At the r2SCAN level, Rh<sub>2</sub>Ca<sub>2</sub>B (space group C2/c) shows a states at the Fermi level of 0.30 per eV per atom.
According to r2SCAN, CuPd<sub>4</sub>Nb (space group C2/m) has an interband ε2 (0.5 eV) of 47, an interband ε2 (0.75 eV) of 36, an interband ε2 (1 eV) of 35, an interband ε2 (1.25 eV) of 34, an interband ε2 (1.5 eV) of 33 and an interband ε2 (2 eV) of 29.
According to r2SCAN, Nb<sub>2</sub>Te<sub>4</sub>O<sub>13</sub> (space group P-1) has an energy above hull of 0.0 meV/atom, a cohesive energy of 4.84 eV/atom, a density of 5.37 g/cm³ and a formation energy with spin-orbit coupling of -1.733 eV/atom.
According to r2SCAN, In<sub>2</sub>Sr<sub>2</sub>Ba<sub>3</sub> (space group R-3m) has a field gradient's asymmetry (In) of 0.00.
Experimentally, MoB (I41/amd) has a band gap of 0 eV (α, metallic, no gap). At the optB88-vdW level, α-MoB shows a calculated band gap of 0.0 eV.
At the r2SCAN+rVV10 level, AgCs<sub>6</sub>Br<sub>5</sub> (space group C2/m) shows a hole mass (at 12° from [10−1]) of 7.0 m_e, a hole mass (along b) of 12 m_e and a hole mass (at 12° from [101]) of 14 m_e.
According to r2SCAN, the (10-11) surface of Zr5In2C3 (space group R-3m) (ending in In over Zr, Zr, C, C and Zr) has a work function of 3.7 eV.
At the HSE06 level, the (021) surface of alpha-As<sub>2</sub>Se<sub>3</sub> (outermost layer a half layer of Se, subsurface 2 As (out of As<sub>3</sub>Se<sub>2</sub>), Se (out of AsSe), AsSe (out of As<sub>2</sub>Se), Se, Se, As, a half layer of Se and 2 Se, from the bulk band edges) shows a surface electron affinity of 3.6 eV.
According to PBEsol, GaPt<sub>6</sub>Mg (space group P4/mmm) has a lowest optical phonon at the zone centre (negative if imaginary) of 72.28 cm⁻¹, a resistivity from phonons at 300 K (in the basal plane) of 19.69 μΩ cm, a resistivity from phonons at 300 K (along c) of 21.37 μΩ cm, an electron-phonon coupling constant λ of 0.460 and an electrons' mean free path at 300 K of 5.230 nm.
At the r2SCAN+rVV10 level, ScYH<sub>2</sub>Br<sub>4</sub> (space group P-6m2) shows a field gradient Vzz (Y) of 4.55 ×10²¹ V/m², a field gradient's asymmetry (Y) of 0.00, a field gradient Vzz (Sc) of 1.63 ×10²¹ V/m², a field gradient's asymmetry (Sc) of 0.00, a quadrupole coupling size (Sc) of 8.65 MHz and a highest NQR line (Sc) of 1.85 MHz.
At the r2SCAN level, Fe<sub>25</sub>La<sub>2</sub>P<sub>12</sub> (space group Pbam) shows an electrons per atom (filled shells, La 5d) of 2.4, a band centre from the Fermi level (filled shells, La 5d) of -3.25 eV, an electrons per atom (filled shells, La 4f) of 0.2, a band centre from the Fermi level (filled shells, La 4f) of -1.92 eV, an electrons per atom (filled shells, Fe 3d) of 6.8 and a band centre from the Fermi level (filled shells, Fe 3d) of -2.69 eV.
According to r2SCAN+rVV10, YLaBa<sub>3</sub>S<sub>6</sub> (space group R-3c) has a field gradient Vzz (Ba) of 4.45 ×10²¹ V/m², a field gradient's asymmetry (Ba) of 0.55, a quadrupole coupling size (Ba) of 25.4 MHz, a highest NQR line (Ba) of 13.3 MHz, a field gradient Vzz (La) of -16.7 ×10²¹ V/m² and a field gradient's asymmetry (La) of 0.00.
According to TM, KCs<sub>2</sub>At<sub>3</sub> (space group P-3m1) has a calculated smallest direct gap of 3.132 eV.
At the r2SCAN level, ZnNi<sub>2</sub>HfSb<sub>2</sub> (space group I-42d) shows a field gradient Vzz (Sb) of -13.4 ×10²¹ V/m², a field gradient's asymmetry (Sb) of 0.83, a quadrupole coupling size (Sb) of 176 MHz and a highest NQR line (Sb) of 47.8 MHz.
According to r2SCAN, the (110) surface of PtSbSe (space group Pmn2<sub>1</sub>) (9.6 Å slab) has a density of states within about 0.2 eV of the Fermi level of 0.384 states/eV per atom.
According to r2SCAN+U, PbMn<sub>3</sub>B<sub>4</sub>O<sub>12</sub> (space group R32) has a resistivity times mean free path along worst axis of 82.8 ×10⁻¹⁶ Ω m² and a spin polarisation of current of 100 %.
According to HSE06, C<sub>O</sub> in Zn<sub>20</sub>Sn<sub>20</sub>O<sub>60</sub> glass (site-averaged) (remark: this method failed its lab check; a learned potential made the glass; often metastable) has a transition level above valence band (0/-1) of 3.18 eV, a transition level below conduction band (0/-1) of -0.68 eV, a transition level above valence band (-1/-2) of 2.58 eV, a transition level below conduction band (-1/-2) of -0.08 eV, a transition level above valence band (+2/0) of 2.89 eV and a transition level below conduction band (+2/0) of -0.39 eV.
According to r2SCAN, SrHf(BO3)2 (space group R-3) has a mean Bader basin volume (Sr) of 17.1 Å³, a mean Bader basin volume (Hf) of 9.9 Å³, a mean Bader basin volume (B) of 1.6 Å³ and a mean Bader basin volume (O) of 15.2 Å³.
In experiments on MgCa3Si2O8 (P21/c), the density is 3.33 g/cm³ (merwinite). At the r2SCAN level, merwinite (MgCa<sub>3</sub>Si<sub>2</sub>O<sub>8</sub>) shows an energy above hull of 17 meV/atom, a cohesive energy of 6.11 eV/atom and a density of 3.33 g/cm³.
According to r2SCAN, Al in place of Si at the interface of Y3Si5(0001) on Si(111) (1.3×10¹⁴ per cm²) (remark: an idealized interface; this method failed its lab check) has a shift of the electron barrier (doped less clean) of 0.24 eV.
According to r2SCAN, NiScP (space group P2<sub>1</sub>/m) has a nearest neighbours (Ni–P) of 2.32 Å and a nearest neighbours (Sc–P) of 2.57 Å.
According to diffusion Monte Carlo on cohesion (with LDA's fixed nodes), Ba<sub>3</sub>SiSe<sub>5</sub> (space group I4/mcm) has a cohesive energy by diffusion Monte Carlo of 4.42 eV per atom.
According to r2SCAN, Ga<sub>2</sub>Rh (space group Fm-3m) has an elastic constant C44 of 28.31 GPa, a Poisson's ratio (Hill average) of 0.420 and a longitudinal speed of sound in a polycrystal of 4.540 km/s.
At the r2SCAN+rVV10 level, C12H36Cl3CrO6S6 (space group R-3) shows a shear modulus of 6.5 GPa, a Young's modulus of 16.8 GPa, a Poisson ratio of 0.31, a density of 1.59 g/cm³, a hydrostatic bulk modulus of 13.0 GPa and a universal anisotropy index of 1.7.
At the HSE06 level, Ra3Fe2CmO9 (space group P-3m1) shows a calculated band gap of 1.0 eV.
At the r2SCAN level, the (100) surface of Mg<sub>23</sub>Th<sub>6</sub> (space group Fm-3m) (outermost layer a half layer of Mg, subsurface Th) shows a work function of 3.5 eV.
At the r2SCAN level, AlBeLa<sub>3</sub>S<sub>7</sub> (space group P6<sub>3</sub>) shows a rms displacement at 298 K (S, c) of 0.094 Å and a rms displacement at 298 K (S, perpendicular to c) of 0.093 Å.
According to r2SCAN+rVV10 with HSE06 band edges, Se<sub>In</sub> in beta-NaFeO2-type InLiSe<sub>2</sub> has a unpaired electrons (charge +1) of 0.00, a unpaired electrons (charge 0) of 1, a unpaired electrons (charge -1) of 0.00 and a unpaired electrons (charge -3) of 0.00.
According to r2SCAN, PbCsPO<sub>4</sub> (space group Pnma) has an electronic permittivity of 3.16, an ionic permittivity of 13.1, a refractive index of 1.78, a birefringence of 0.052, a reflectance below the gap of 0.078 and an electronic polarisability of 12.8 Å³ per formula unit.
Experimentally, MgTiO3 (R-3) has a refractive index of 2.19 (geikielite (hexagonal), mean index). At the HSE06 level, geikielite (MgTiO3) (space group R-3) shows an electronic permittivity of 4.12, a refractive index of 2.03, a birefringence of 0.236, a reflectance below the gap of 0.115 and an electronic polarisability of 6.22 Å³ per formula unit.
At the HSE06 level, MoW3Rh8 (space group Cm) (Cm order) shows a density of states within about 0.4 eV of the Fermi level of 0.531 states/eV per atom.
At the LDA level, alpha-SnS ((001)-plane biaxial strain: +3%) shows an energy relative to the unstrained cell of 7.127 meV/atom and a mean in-plane stress, positive in tension of 1.587 GPa.